Computed values

NaMo2O2(PO4)(P2O7) [P21/c] was studied in r2SCAN+U, where its energy above the ground-state hull equals 0.0 meV atom⁻¹ and its crystal density equals 3.43 g/cm^3.